Calculated properties

Within HSE06 + SOC, conduction-band electrons in elpasolite Cs<sub>2</sub>NaInF<sub>6</sub> is found to have a highest power factor normalised by the relaxation time at 300 K of 3.0 ×10¹⁰ W/(m K² s), a highest power factor normalised by the relaxation time at 600 K of 8.3 ×10¹⁰ W/(m K² s) and a highest power factor normalised by the relaxation time at 900 K of 15 ×10¹⁰ W/(m K² s).
Within HSE06 + SOC, hole-type charge carriers in ordered In<sub>0.5</sub>Al<sub>0.5</sub>As in #160 is found to have a highest power factor normalised by the relaxation time at 300 K of 5.8 ×10¹⁰ W/(m K² s), a highest power factor normalised by the relaxation time at 600 K of 20 ×10¹⁰ W/(m K² s) and a highest power factor normalised by the relaxation time at 900 K of 39 ×10¹⁰ W/(m K² s).